Computed values

r2SCAN run on DyOs2Si2 (I4/mmm), 189Os Mössbauer spectrum finished: isomer shift δ at the Os site referred to the iridium-189 source = 0.18 mm/s
r2SCAN run on RaNiOsO6 (P312, #149), Os-189 Mossbauer data finished: isomer shift δ at the Os site referred to the iridium-189 source = -2.50 mm/s